{"formula": "Ti8WSb2", "sg": "Immm", "xc": "r2SCAN", "atomic volume [Å^3/atom]": 18.0}